First-principles data

monoclinic PuBa₂K₃O₆ (C2/m) by r2SCAN+U -> calculated bandgap 1.9 eV
monoclinic GaRbGeBr₂Cl₄ (C2) by hybrid DFT (HSE06) -> calculated bandgap 3.5 eV
rhombohedral AlTlO₂ (R32) by DFT (r2SCAN) -> calculated bandgap 3.0 eV
VS (P-6m2) by TM -> calculated bandgap 0.0 eV
tetragonal CuTi₂Zr₃ (P4/mmm) by hybrid DFT (HSE06) -> calculated bandgap 0.0 eV
tetragonal NiLaMg₂Ba (P4/mmm) by hybrid DFT (HSE06) -> calculated bandgap 0.0 eV
dolomite-type SrSnB₂O₆ by GW (G0W0@r2SCAN) -> calculated bandgap 6.9 eV
rhombohedral Zn₂Be₂STe₃ (R3m) by DSH -> calculated bandgap 2.2 eV